First-principles data

formula; space group; theory; result
tetragonal BaGe2TeSe4; I4122; r2SCAN+rVV10; "unit cell volume 1966 Å³; number of formula units Z 8"
monoclinic Cd3SnTe3S; Cm; PBEsol; unit cell volume (Z = 4) 937.8 Å³